formula, symmetry, system, method, remark, result
TiS2, "P-3m1, no. 164", -1.5% biaxial strain parallel to (0001), GFN1-xTB (tight binding), doubtful: it relaxed to a cell whose proportions differ from the given one's by over 8%, "density of states within about 0.2 eV of the Fermi level 0.310 states/eV per atom; mean Fermi velocity 1.037 10⁵ m/s; energy relative to the unstrained cell 2.842 meV/atom; mean in-plane stress, positive in tension -1.980 GPa"
Ca2NiFeO4, "I4/mmm, no. 139", -, DFT (r2SCAN), -, largest atomic moment 2.86 μB; magnetisation 0.55 T; lead of parallel spins over the best other order 19 meV per magnetic atom
Ge3Br4Cl2, "P-1, no. 2", -, "r2SCAN, of the electrons alone, at long wavelengths", -, birefringence 0.433; refractive index 2.160
CaMg2N2, P-3m1, -, DFT-PBEsol, -, lowest optical phonon at the zone centre (negative if imaginary) 185.1 cm⁻¹